First-principles data

trigonal HfSSe in P3m1
functional: PBE+D3(BJ)
volume of the unit cell: 68.56 Å³
number of formula units Z: 1

orthorhombic ZnBeO$_2$ in Pna2$_1$
functional: r2SCAN
volume of the unit cell: 144.3 Å³
number of formula units Z: 4

trigonal InB$_4$AlN$_6$ in P3m1
functional: PBEsol
volume of the unit cell: 95.93 Å³
number of formula units Z: 1

trigonal ordered In$_{0.5}$Ga$_{0.5}$N in P3m1
functional: r2SCAN
volume of the unit cell: 161.4 Å³
number of atoms in the cell: 12

trigonal molybdenum sulfide selenide (MoSeS) in P$\bar{3}$m1
functional: PET-MAD-S 1.6+D3(BJ) (machine-learned potential)
volume of the unit cell (6 atoms): 115.5 Å³

LiCd2AlTe4 in I-42m
functional: MACE-MPA-0+D3(BJ) (machine-learned potential)
volume of the unit cell: 510.5 Å³
number of atoms in the cell: 16

monoclinic C$_{13}$H$_{18}$N$_2$OS in Cc
functional: r²SCAN+rVV10
volume of the unit cell (140 atoms): 1221 Å³

tetragonal Ag$_2$CdSiSe$_4$ in I$\bar{4}$
functional: PBEsol
volume of the unit cell (Z = 2): 400.5 Å³
volume per atom: 25.03 Å³

tetragonal CaPu$_2$Te$_4$ in I$\bar{4}$2d
functional: r²SCAN+rVV10
volume of the unit cell (Z = 4): 843.9 Å³

monoclinic barium bismuthate in C2/m
functional: MS-PBEl
volume of the unit cell: 340.1 Å³
number of atoms in the cell: 20

monoclinic Nb$_6$Pt$_3$Cu$_2$Ni in C2/m
functional: r²SCAN+rVV10
volume of the unit cell (24 atoms): 366.3 Å³

ScOs2 in P63/mmc
functional: vdW-DF-cx
volume of the unit cell (Z = 4): 196.2 Å³
volume per atom: 16.35 Å³

tetragonal Hf$_2$WB$_2$ in P4/mbm
functional: PET-MAD-S 1.6 (machine-learned potential)
volume of the unit cell (10 atoms): 133.8 Å³

D022 tantalum trialuminide
functional: vdW-DF-C09
volume of the unit cell: 126.1 Å³
number of formula units Z: 2

rhombohedral BaGeS$_2$O$_8$ in R$\bar{3}$m
functional: PBEsol
volume of the unit cell (hexagonal axes, 36 atoms): 461.3 Å³

tetragonal BeCuAgGeTe$_4$ in I$\bar{4}$
functional: r²SCAN+SOC
volume of the unit cell: 437.0 Å³
number of atoms in the cell: 16

BaSrAl4 in Imm2
functional: PBEsol
volume of the unit cell: 303.7 Å³
number of atoms in the cell: 12

tetragonal MgBeC$_4$ in P4$_2$/nnm
functional: r2SCAN
volume of the unit cell: 162.7 Å³
number of atoms in the cell: 12
volume per atom: 13.56 Å³

tetragonal NaMgBi in P4/nmm
functional: r²SCAN+rVV10
volume of the unit cell: 169.9 Å³
number of atoms in the cell: 6

Sn7Ge6Si in R3m
functional: PET-MAD-S 1.6 (machine-learned potential)
volume of the unit cell (hexagonal axes): 1211 Å³
number of formula units Z: 3

rhombohedral CaY$_2$GeO$_6$ in R$\bar{3}$
functional: HSE06
volume of the unit cell (hexagonal axes): 377.4 Å³
number of atoms in the cell: 30

hexagonal gallium(III) arsenide (GaAs) in P6$_3$/mmc
functional: PBEsol
volume of the unit cell (4 atoms): 75.95 Å³

monoclinic Cu$_3$Mg$_2$AsO$_6$ in C2/m
functional: r2SCAN
volume of the unit cell (24 atoms): 262.8 Å³

orthorhombic Au$_4$Cu$_3$Ga in Fmmm
functional: PBEsol
volume of the unit cell: 468.5 Å³
number of atoms in the cell: 32

monoclinic Ag$_3$Tl$_2$BiO$_6$ in C2/m
functional: HSE06
volume of the unit cell: 405.9 Å³
number of atoms in the cell: 24

rhombohedral ordered ZnS$_{0.5}$Te$_{0.5}$ in R3m
functional: Stillinger-Weber (force field)
volume of the unit cell (hexagonal axes, 12 atoms): 291.4 Å³

tetragonal BaLa$_5$Te$_8$ in I$\bar{4}$
functional: SevenNet-0 (machine-learned potential)
volume of the unit cell: 944.7 Å³
number of atoms in the cell: 28

Ba4Zn2Bi3Sb in Cm
functional: HSE06
volume of the unit cell (Z = 2): 761.3 Å³
volume per atom: 38.06 Å³

tetragonal Ca$_3$In$_2$ in P4/mbm
functional: SevenNet-l3i5 (machine-learned potential)
volume of the unit cell (Z = 2): 320.8 Å³
volume per atom: 32.08 Å³

Ag2I4BrCl in Pm
functional: PET-OMAD-S+D3(BJ) (machine-learned potential)
volume of the unit cell (8 atoms): 243.7 Å³
volume per atom: 30.46 Å³

spinel CdFe2O4 in Fd-3m
functional: rev-vdW-DF2
volume of the unit cell (56 atoms): 661.4 Å³

monoclinic Ca$_2$ScZrAs$_4$ in P2/m
functional: r2SCAN
volume of the unit cell (Z = 1): 185.8 Å³